{"formula": "half-Heusler ScPdBi", "sg": "F-43m", "xc": "DFT (r2SCAN)", "lowest optical-branch frequency at the BZ center (negative for an imaginary mode) [cm-1]": 147.9, "mean coefficient of linear thermal expansion at T = 300 K [×10⁻⁶ K⁻¹]": 10.67, "heat-capacity-weighted average of the mode Grüneisen parameters at 300 K": 1.762, "C_p at 300 K [J/(mol K)]": 72.96, "entropy at 298.15 K [J/(mol K)]": 113.25}
{"formula": "Ta2WTiC4", "sg": "Cmmm, no. 65", "xc": "PBEsol+DMFT", "electronic specific-heat coefficient γ [mJ/(mol K²)]": 6.096}
{"formula": "CuAuF6", "sg": "R-3, no. 148", "xc": "DFT (r2SCAN)", "heat capacity C_v at 50 K [J/(mol K)]": 33.6, "heat capacity C_v at 100 K [J/(mol K)]": 86.4, "heat capacity C_v at 200 K [J/(mol K)]": 147.2, "heat capacity C_v at 298 K [J/(mol K)]": 171.2, "heat capacity C_v at 600 K [J/(mol K)]": 192.0, "heat capacity C_v at 1000 K [J/(mol K)]": 196.8}
{"formula": "calcite lutetium borate (LuBO3)", "sg": "R-3c, no. 167", "xc": "DFT-PBEsol", "mean coefficient of linear thermal expansion at T = 300 K [×10⁻⁶ K⁻¹]": 2.225, "heat-capacity-weighted average of the mode Grüneisen parameters at 300 K": 0.407, "C_p at 300 K [J/(mol K)]": 82.55, "entropy at 298.15 K [J/(mol K)]": 90.25, "experiment": "linear thermal expansion coefficient 13 10⁻⁶/K (calcite, along c)"}
{"formula": "C8H8K2O8Zn", "sg": "C2/c, no. 15", "xc": "r²SCAN+rVV10", "heat capacity C_v at 50 K [J/(mol K)]": 86, "heat capacity C_v at 100 K [J/(mol K)]": 170, "heat capacity C_v at 200 K [J/(mol K)]": 256, "heat capacity C_v at 298 K [J/(mol K)]": 321, "heat capacity C_v at 600 K [J/(mol K)]": 464, "heat capacity C_v at 1000 K [J/(mol K)]": 556}
{"formula": "Sc3IrO", "sg": "R-3c, no. 167", "xc": "DFT (r2SCAN)", "formation energy relative to the convex hull [meV atom⁻¹]": 18, "crystal binding energy relative to isolated atoms [eV/atom]": 6.21, "electronic density of states at the Fermi level N(E_F) [per eV per atom]": 0.90, "unrenormalized Sommerfeld coefficient γ_0 [mJ/(mol K²)]": 10.65, "density ρ [g/cm³]": 7.08, "DFT+SOC formation energy [eV/atom]": -1.801}
{"formula": "AgAu5Zn6", "sg": "Cmmm", "xc": "DFT (r2SCAN)", "formation energy relative to the convex hull [meV atom⁻¹]": 8, "crystal binding energy relative to isolated atoms [eV/atom]": 2.60, "electronic density of states at the Fermi level N(E_F) [per eV per atom]": 0.23, "unrenormalized Sommerfeld coefficient γ_0 [mJ/(mol K²)]": 6.4, "density ρ [g/cm³]": 13.16, "DFT+SOC formation energy [eV/atom]": -0.206}
{"formula": "CaAu4Sb", "sg": "F-43m", "xc": "DFT (r2SCAN)", "formation energy relative to the convex hull [meV atom⁻¹]": 64, "crystal binding energy relative to isolated atoms [eV/atom]": 3.45, "electronic density of states at the Fermi level N(E_F) [per eV per atom]": 0.40, "unrenormalized Sommerfeld coefficient γ_0 [mJ/(mol K²)]": 5.70, "density ρ [g/cm³]": 12.59, "DFT+SOC formation energy [eV/atom]": -0.403}
{"formula": "MnFeB", "sg": "P-1, no. 2", "xc": "DFT (r2SCAN)", "formation energy relative to the convex hull [meV atom⁻¹]": 88, "crystal binding energy relative to isolated atoms [eV/atom]": 4.92, "electronic density of states at the Fermi level N(E_F) [per eV per atom]": 0.39, "unrenormalized Sommerfeld coefficient γ_0 [mJ/(mol K²)]": 2.76, "density ρ [g/cm³]": 7.14}
{"formula": "Sr2Ag3GaAl4", "sg": "P-4m2, no. 115", "xc": "DFT (r2SCAN)", "formation energy relative to the convex hull [meV atom⁻¹]": 52, "crystal binding energy relative to isolated atoms [eV/atom]": 3.23, "electronic density of states at the Fermi level N(E_F) [per eV per atom]": 0.43, "unrenormalized Sommerfeld coefficient γ_0 [mJ/(mol K²)]": 10.2, "density ρ [g/cm³]": 5.16}
{"formula": "stannite CuZn2InS4", "sg": "I-42m, no. 121", "xc": "DFT (r2SCAN)", "vibrational contribution to the entropy at 50 K [J/(mol K)]": 29.6, "vibrational contribution to the entropy at 100 K [J/(mol K)]": 84.0, "vibrational contribution to the entropy at 200 K [J/(mol K)]": 179.2, "vibrational contribution to the entropy at 298 K [J/(mol K)]": 248.8, "vibrational contribution to the entropy at 600 K [J/(mol K)]": 380.8, "vibrational contribution to the entropy at 1000 K [J/(mol K)]": 481.6}
{"formula": "Ag5Sn2Se7", "sg": "C2, no. 5", "xc": "r²SCAN+rVV10", "formation energy relative to the convex hull [meV atom⁻¹]": 34, "crystal binding energy relative to isolated atoms [eV/atom]": 3.20, "electronic density of states at the Fermi level N(E_F) [per eV per atom]": 0.43, "unrenormalized Sommerfeld coefficient γ_0 [mJ/(mol K²)]": 14.1, "density ρ [g/cm³]": 5.86, "DFT+SOC formation energy [eV/atom]": -0.224}
{"formula": "Hf2ZrTi3N6", "sg": "C2/m", "xc": "PBEsol+DMFT", "electronic specific-heat coefficient γ [mJ/(mol K²)]": 11.86}
{"formula": "Ba3Ag3Au2", "sg": "Cmcm, no. 63", "xc": "DFT (r2SCAN)", "formation energy relative to the convex hull [meV atom⁻¹]": 16, "crystal binding energy relative to isolated atoms [eV/atom]": 3.20, "electronic density of states at the Fermi level N(E_F) [per eV per atom]": 0.45, "unrenormalized Sommerfeld coefficient γ_0 [mJ/(mol K²)]": 8.48, "density ρ [g/cm³]": 7.57, "DFT+SOC formation energy [eV/atom]": -0.504}
{"formula": "C8H7BrO", "sg": "Cc, no. 9", "xc": "r²SCAN+rVV10", "heat capacity C_v at 50 K [J/(mol K)]": 48, "heat capacity C_v at 100 K [J/(mol K)]": 78, "heat capacity C_v at 200 K [J/(mol K)]": 124, "heat capacity C_v at 298 K [J/(mol K)]": 165, "heat capacity C_v at 600 K [J/(mol K)]": 265, "heat capacity C_v at 1000 K [J/(mol K)]": 332}
{"formula": "CuSc7S5", "sg": "Cmcm, no. 63", "xc": "DFT (r2SCAN)", "formation energy relative to the convex hull [meV atom⁻¹]": 5, "crystal binding energy relative to isolated atoms [eV/atom]": 5.28, "electronic density of states at the Fermi level N(E_F) [per eV per atom]": 0.56, "unrenormalized Sommerfeld coefficient γ_0 [mJ/(mol K²)]": 17.3, "density ρ [g/cm³]": 3.73}
{"formula": "TiSb (titanium monoantimonide)", "sg": "P63/mmc, no. 194", "xc": "PBEsol+DMFT at 600 K with a fixed double counting", "share of the density of states projected onto magnetic ions at the poorer gap edge in dynamical mean-field theory (0 if there is no gap or a wide band sets it) [%]": 0.00, "electronic heat capacity coefficient by DMFT [mJ/(mol K²)]": 3.76}
{"formula": "ordered W0.5Mo0.5Se2", "sg": "P-3m1, no. 164", "xc": "r²SCAN+rVV10", "vibrational contribution to the entropy at 50 K [J/(mol K)]": 7.2, "vibrational contribution to the entropy at 100 K [J/(mol K)]": 25.8, "vibrational contribution to the entropy at 200 K [J/(mol K)]": 62.4, "vibrational contribution to the entropy at 298 K [J/(mol K)]": 88.8, "vibrational contribution to the entropy at 600 K [J/(mol K)]": 138.6, "vibrational contribution to the entropy at 1000 K [J/(mol K)]": 176.4}
{"formula": "In0.72Si0.22Ge0.06O1.64 glass", "xc": "r²SCAN+rVV10", "remark": "a learned potential made the glass", "S_vib(300 K) [k_B per atom]": 2.43, "zero-point energy [meV atom⁻¹]": 72.1}
{"formula": "BaCo6As2", "sg": "P4/mmm, no. 123", "case": "(001) biaxial strain, ε = +0.8%", "xc": "PBEsol+DMFT", "electronic specific-heat coefficient γ [mJ/(mol K²)]": 133.02}
{"formula": "ordered Hf0.25Zr0.75Al2", "sg": "P3m1, no. 156", "xc": "DFT (r2SCAN)", "formation energy relative to the convex hull [meV atom⁻¹]": 1, "crystal binding energy relative to isolated atoms [eV/atom]": 4.93, "electronic density of states at the Fermi level N(E_F) [per eV per atom]": 0.29, "unrenormalized Sommerfeld coefficient γ_0 [mJ/(mol K²)]": 2.07, "density ρ [g/cm³]": 5.30, "DFT+SOC formation energy [eV/atom]": -0.583}
{"formula": "Mg2InSn3", "sg": "Cmmm, no. 65", "xc": "DFT (r2SCAN)", "formation energy relative to the convex hull [meV atom⁻¹]": 129, "crystal binding energy relative to isolated atoms [eV/atom]": 2.60, "electronic density of states at the Fermi level N(E_F) [per eV per atom]": 0.42, "unrenormalized Sommerfeld coefficient γ_0 [mJ/(mol K²)]": 5.88, "density ρ [g/cm³]": 5.84, "DFT+SOC formation energy [eV/atom]": 0.000}
{"formula": "Sr4Ta2O9", "sg": "P-3c1", "xc": "r²SCAN, harmonic", "ratio of upper to lower edge energy of the lowest-energy phonon gap with the r2SCAN meta-GGA (taken as 1 if gapless)": 1.04, "r2SCAN ZPE [meV atom⁻¹]": 57.9, "r2SCAN vibrational entropy at 298 K [J/(mol K)]": 352}
{"formula": "Sc2FeRu4RhB2", "sg": "P4/mbm", "xc": "DFT (r2SCAN)", "formation energy relative to the convex hull [meV atom⁻¹]": 23, "crystal binding energy relative to isolated atoms [eV/atom]": 6.14, "electronic density of states at the Fermi level N(E_F) [per eV per atom]": 0.67, "unrenormalized Sommerfeld coefficient γ_0 [mJ/(mol K²)]": 15.7, "density ρ [g/cm³]": 8.66}
{"formula": "ordered Ta2.5Nb0.5Mn2", "sg": "P4/mmm, no. 123", "xc": "DFT (r2SCAN)", "formation energy relative to the convex hull [meV atom⁻¹]": 35, "crystal binding energy relative to isolated atoms [eV/atom]": 5.98, "electronic density of states at the Fermi level N(E_F) [per eV per atom]": 0.39, "unrenormalized Sommerfeld coefficient γ_0 [mJ/(mol K²)]": 4.60, "density ρ [g/cm³]": 13.53, "DFT+SOC formation energy [eV/atom]": -0.084}
{"formula": "CoCuAl2", "sg": "Cmme, no. 67", "case": "at the lattice parameters of IrCuAl2", "xc": "PBEsol+DMFT", "electronic specific-heat coefficient γ [mJ/(mol K²)]": 1.348}
{"formula": "Cr3NiRh4", "sg": "I4/mmm", "xc": "DFT (r2SCAN)", "crystal binding energy relative to isolated atoms [eV/atom]": 4.72, "electronic density of states at the Fermi level N(E_F) [per eV per atom]": 1.09, "unrenormalized Sommerfeld coefficient γ_0 [mJ/(mol K²)]": 20.56, "density ρ [g/cm³]": 9.88}
{"formula": "Hf3Ni2Cu4", "sg": "P-62m", "xc": "DFT (r2SCAN)", "formation energy relative to the convex hull [meV atom⁻¹]": 8, "crystal binding energy relative to isolated atoms [eV/atom]": 5.19, "electronic density of states at the Fermi level N(E_F) [per eV per atom]": 0.50, "unrenormalized Sommerfeld coefficient γ_0 [mJ/(mol K²)]": 10.62, "density ρ [g/cm³]": 11.48, "DFT+SOC formation energy [eV/atom]": -0.310}
{"formula": "Sc6MoSb2", "sg": "P-62m, no. 189", "xc": "DFT (r2SCAN)", "formation energy relative to the convex hull [meV atom⁻¹]": 0.0, "crystal binding energy relative to isolated atoms [eV/atom]": 4.48, "electronic density of states at the Fermi level N(E_F) [per eV per atom]": 0.40, "unrenormalized Sommerfeld coefficient γ_0 [mJ/(mol K²)]": 8.46, "density ρ [g/cm³]": 4.93, "DFT+SOC formation energy [eV/atom]": -0.604}
{"formula": "CuMgRhO4", "sg": "Imma, no. 74", "xc": "DFT (r2SCAN)", "heat capacity C_v at 50 K [J/(mol K)]": 10.5, "heat capacity C_v at 100 K [J/(mol K)]": 41.3, "heat capacity C_v at 200 K [J/(mol K)]": 99.4, "heat capacity C_v at 298 K [J/(mol K)]": 131.6, "heat capacity C_v at 600 K [J/(mol K)]": 161.7, "heat capacity C_v at 1000 K [J/(mol K)]": 170.1}
{"formula": "LaIn5Al", "sg": "P4/mmm, no. 123", "xc": "DFT (r2SCAN)", "formation energy relative to the convex hull [meV atom⁻¹]": 54, "crystal binding energy relative to isolated atoms [eV/atom]": 3.08, "electronic density of states at the Fermi level N(E_F) [per eV per atom]": 0.44, "unrenormalized Sommerfeld coefficient γ_0 [mJ/(mol K²)]": 7.28, "density ρ [g/cm³]": 6.67}
{"formula": "VFeCoPd", "sg": "Pmmm", "xc": "PBEsol+DMFT", "electronic specific-heat coefficient γ [mJ/(mol K²)]": 27.980}